DFT results

4H-silicon carbide [P63mc], chlorine-on-carbon substitution complexed with a missing carbon atom | r²SCAN (remark: Cl_C–v_C(+1) has rearranged away from the named sites) | trap level Et − Ev (2+/1+) 0.95 eV
monoclinic Ba5SrO6 [C2/m], native oxygen interstitial | r2SCAN with HSE06 band edges (remark: further charges may be stable) | trap level Et − Ev (0/2-) 2.21 eV | trap depth Ec − Et (0/2-) 1.27 eV